Li2PoO3 in C2/c, #15 was studied in r2SCAN, of the electrons alone, where its n equals 2.371 and its Δn equals 0.378.
Within r2SCAN, of the electrons alone, TlRbBr4 in I4_1/a, #88 is found to have a n of 1.776.
Within r2SCAN, of the electrons alone, at long wavelengths, CsNaLi3Cl5 in Pm is found to have a n of 1.562 and a Δn of 0.017.
ilmenite-type BiNaO3 was studied in r2SCAN, of the electrons alone, at long wavelengths, where its n equals 2.003 and its Δn equals 0.367.
Within r2SCAN, of the electrons alone, RhAlO3 in R3m, #160 is found to have a n of 2.388 and a Δn of 0.520.
Within r2SCAN, of the electrons alone, zinc-blende BSb is found to have a n of 3.289 and a Δn of 0.000.
inverse spinel SnMg2O4 in Imma, #74 was studied in r2SCAN, of the electrons alone, at long wavelengths, where its n equals 1.801 and its Δn equals 0.095.
LiAlS2 in Pna21 was studied in r2SCAN, of the electrons alone, where its n equals 1.997 and its Δn equals 0.033.